Simulation summary

[r2SCAN0] Mg2SiO4 (Cmc21): calculated bandgap = 8.3 eV; vs measured: Mg2SiO4 (forsterite, olivine, Pnma): band gap 8.8 eV (approximate)
[DD-r2SCANH with spin-orbit coupling] RbAg3S2 (P-3m1, No. 164): energy by which the lowest direct gap exceeds the band gap with the DD-r2SCANH functional = 0.49 eV
[HSE06] rubidium metatitanate (Cmcm, No. 63): calculated min. direct gap = 5.23 eV
[PBE] B-type CoSi2/Si (1/3 B in plane 1, doping 2 × 10²⁰ cm⁻³): separation work = 2.65 J/m^2
[r2SCAN+rVV10] KAgO2 (C2/m, No. 12): bulk modulus K = 53 GPa
[PET-MAD-S 1.6 (machine-learned potential)] Ga2BP3 (P3m1, No. 156): bulk modulus K = 100 GPa
[r2SCAN] CsWO2(AsO4) (Fddd, No. 70): calculated bandgap = 3.6 eV
[r2SCAN] Sr2Ca3Ge3 (Fmmm): ρ = 3.59 g/cc, crystal binding energy relative to isolated atoms = 3.38 eV atom⁻¹, Fermi-level density of states = 0.164 per eV per atom